Simulation summary

Formula  Space group  Theory  Result
Sr6Pd5O15  C2, monoclinic  DFT (r2SCAN)  hydrostatic pressure coefficient of the energy gap -0.2 meV/GPa; calculated V(dE_g/dV) 0.02 eV; calculated direct-gap volume deformation potential aV 0.03 eV; bulk modulus B 96.6 GPa
monoclinic SiP2O7  P21/c, monoclinic  DFT (r2SCAN)  hydrostatic pressure coefficient of the energy gap 75.5 meV/GPa; calculated V(dE_g/dV) -6.38 eV; bulk modulus B 84.4 GPa
C8H18Cl2Cu2S2  P21/c, monoclinic  r²SCAN+rVV10  hydrostatic pressure coefficient of the energy gap 45.0 meV/GPa; calculated V(dE_g/dV) -1.23 eV; calculated direct-gap volume deformation potential aV -1.40 eV; bulk modulus B 27.4 GPa
Sr2P7Br  P213, cubic  DFT (r2SCAN)  hydrostatic pressure coefficient of the energy gap -24.5 meV/GPa; calculated V(dE_g/dV) 0.81 eV; calculated direct-gap volume deformation potential aV 0.87 eV; bulk modulus B 32.9 GPa
thenardite-type Ag2SO4  -  DFT (r2SCAN)  hydrostatic pressure coefficient of the energy gap 7.3 meV/GPa; calculated V(dE_g/dV) -0.47 eV; calculated direct-gap volume deformation potential aV -0.65 eV; bulk modulus B 64.7 GPa
PCl5  C2/m, monoclinic  r²SCAN+rVV10  hydrostatic pressure coefficient of the energy gap 107 meV/GPa; calculated V(dE_g/dV) -1.58 eV; calculated direct-gap volume deformation potential aV -1.38 eV; bulk modulus B 14.8 GPa
ZnPdF5  C2/c, monoclinic  DFT (r2SCAN)  hydrostatic pressure coefficient of the energy gap 34.3 meV/GPa; calculated V(dE_g/dV) -0.72 eV; calculated direct-gap volume deformation potential aV -0.31 eV; slope of ln(magnetic moment) vs. ln(volume) 0.30; bulk modulus B 21.0 GPa
CaFeTeO6  P312  r²SCAN+U  hydrostatic pressure coefficient of the energy gap -0.2 meV/GPa; calculated V(dE_g/dV) 0.02 eV; calculated direct-gap volume deformation potential aV -0.17 eV; slope of ln(magnetic moment) vs. ln(volume) 0.15; bulk modulus B 97.6 GPa
Bi2Sn2Se5  P-3m1  r²SCAN+rVV10  hydrostatic pressure coefficient of the energy gap -78.2 meV/GPa; calculated V(dE_g/dV) 2.94 eV; bulk modulus B 37.6 GPa
BiPtScO6  P42nm, tetragonal  DFT (r2SCAN)  hydrostatic pressure coefficient of the energy gap 28.8 meV/GPa; calculated V(dE_g/dV) -5.34 eV; calculated direct-gap volume deformation potential aV -5.34 eV; bulk modulus B 185 GPa
Ca3B2N4  Pnnm, orthorhombic  DFT (r2SCAN)  hydrostatic pressure coefficient of the energy gap 28.3 meV/GPa; calculated V(dE_g/dV) -2.64 eV; bulk modulus B 93.1 GPa
Cd5Te4S  R3m  r²SCAN+rVV10  hydrostatic pressure coefficient of the energy gap 22.5 meV/GPa; calculated V(dE_g/dV) -1.01 eV; calculated direct-gap volume deformation potential aV -1.01 eV; bulk modulus B 45.1 GPa